Calculated properties

Within r2SCAN, Nb2AuSn (I4/mmm) is found to have an unscreened free-carrier plasma energy ħω_p of 4.61 eV, a minimum Drude plasma frequency over polarization directions of 3.35 eV, a lowest plasmon energy of 16.12 eV, a solar absorptance of an opaque sample of 43 %, a T_lum (film thickness 10 nm) of 22 % and a hyperbolic bandwidth of 0.00 eV.
Within r2SCAN+U, Sr3Fe2TiO9 (P4/mmm) is found to have a R at λ = 450 nm of 28 %, a R at λ = 550 nm of 20 %, a R at λ = 633 nm of 17 % and a R at λ = 650 nm of 17 %.
Within r2SCAN, Li3TaO4 (P2/c) is found to have a shear elastic modulus of 61.5 GPa, a Young's modulus E of 153 GPa, a Poisson's ratio (μ) of 0.25, a density of 5.92 g/cm³, a bulk modulus under hydrostatic loading of 99.9 GPa and a universal anisotropic index of 1.7.
La2Pd3Ag6 (P-62m) was studied in r2SCAN, where its imaginary dielectric function ε_2 (interband only) at 0.5 eV equals 90, its imaginary dielectric function ε_2 (interband only) at 0.75 eV equals 55, its imaginary dielectric function ε_2 (interband only) at 1 eV equals 31, its imaginary dielectric function ε_2 (interband only) at 1.25 eV equals 23, its imaginary dielectric function ε_2 (interband only) at 1.5 eV equals 20 and its imaginary dielectric function ε_2 (interband only) at 2 eV equals 12.
Within r2SCAN, Mn2CoGaC (P4/mmm) is found to have a Mn 3d electron count per atom (filled states) of 5.6, a normalized first moment of the occupied Mn 3d projected density of states about E_F of -3.06 eV, a Co 3d electron count per atom (filled states) of 7.7, a normalized first moment of the occupied Co 3d projected density of states about E_F of -2.46 eV, a Ga 4s electron count per atom (filled states) of 1.3 and a normalized first moment of the occupied Ga 4s projected density of states about E_F of -7.67 eV.
Within r2SCAN with HSE06 band edges, S-site N in Cu2HgGeSeS3 (Cm) (site 2a at 0.89 0 0.75, in the growth that favours it most) is found to have an E_form at the VBM (q = 0) of 3.18 eV and an E_form at the VBM (q = -1) of 3.23 eV.
Ba3Ga2N4 (Pnna) was studied in r2SCAN, where its formation energy equals -0.72 eV atom⁻¹.
Within r2SCAN+rVV10, SrMg(100) (Pm-3m)/HgCdTe2(001) (P-4m2) [zincblende (100)] is found to have a shortest film–substrate distance of 3.03 Å and a potential step due to the interface dipole of -1.41 eV.
Mg2HgZnS4 (P-4m2) was studied in PET-MAD-S 1.6 (machine-learned potential), where its K_0 equals 61 GPa.
NaBrO2 (P21/c) was studied in r2SCAN, where its abs(C_Q) for Br equals 749 MHz and its highest pure quadrupole resonance frequency of bromine equals 384 MHz.
Within r2SCAN+rVV10, Cs2NiVS4 (C2/c) is found to have a convex hull distance ΔE_hull of 0.0 meV/atom, a cohesive energy E_c of 4.20 eV atom⁻¹ and a density of 3.75 g/cm³.
Within r2SCAN, ErCuSb2 (P4/nmm) is found to have a ⟨v_F²⟩^(1/2) of 0.87 ×10⁶ m/s, a logarithmic moment ω_ln of the Eliashberg function of 9.0 meV, a coupling-weighted RMS phonon energy of 12 meV, a product λ⟨ω²⟩ of electron-phonon coupling strength and mean-square phonon energy of 61 meV², an energy below which phonons contribute 50% of the EPC constant λ of 11 meV and a ħω_max of 22 meV.